Calculated properties

At the r²SCAN+rVV10 level, La3MoS6 [Pmc21] shows a total magnetic moment of 0.00 μB/formula unit.
At the r²SCAN level, ZrPd2 [I4/mmm] shows a magnetic moment of 0.00 μB/formula unit.
According to r²SCANh, Ag$_{3}$BeCuSSe$_{7}$Si$_{2}$Zn [No. 1] has a magnetic moment per formula unit of 0.00 μB.
At the r²SCAN+rVV10 level, Cd$_{4}$NaP$_{3}$ [No. 166] shows a total spin moment of 0.00 μB per formula unit.